Computed values

- Sr₆Bi₂PN in P2₁/c, (101̄) facet, top layer Sr, then Sr and Sr, from the bulk band edges: r²SCAN+rVV10 surface IP 2.3 eV
- Eu₂GeB₂O₈ in Pbcn, (001) facet, top layer B, then half a plane of Ge, 2 O and O, from the bulk band edges: DFT-r2SCAN surface IP 7.0 eV
- Zn4SSe3 in P3m1, (11-20) surface, 5.9 Å film: HISS surface IP 6.9 eV
- Hg2SnSiP4 in I-4, (001) surface, ending in half a plane of P over HgSi, from the bulk band edges: DFT-r2SCAN surface IP 5.5 eV
- Ba₃Zr₂TiO₉ in P3̄m1, (101̄2) facet, top layer half a plane of O, then Ba₃Zr₂TiO₃, from the bulk band edges: DFT-r2SCAN surface IP 6.2 eV
- double perovskite Sr₂CaMoO₆, (010) facet, top layer O, then O and Sr, from the bulk band edges: DFT-HSE06 surface IP 7.3 eV
- Ca₄GeS₅, (100) slab, approximately 9 Å thick, indexed in the ordered unit cell, with Cd on the outermost Ca sites: DFT-PBEsol IP 5.1 eV
- InPO₄ (indium orthophosphate) in I4̄, (100) facet, 7.8 Å thick film: DFT-r2SCAN surface IP 8.6 eV